Computed values

Calculations on Ta vacancy in TaRuSb (F-43m) (in the growth that favours it most) with r2SCAN with HSE06 band edges yield a formation energy with Fermi level in mid gap of 2.28 eV.
Calculations on intermetallic TiPd4 (I4/m) (at the lattice parameters of TiCu4) with DFT-PBEsol yield a resistivity from phonons at 300 K (in the basal plane) of 34.10 μΩ cm, a resistivity from phonons at 300 K (along c) of 33.29 μΩ cm, an electron-phonon coupling constant λ of 0.291 and an electrons' mean free path at 300 K of 4.856 nm.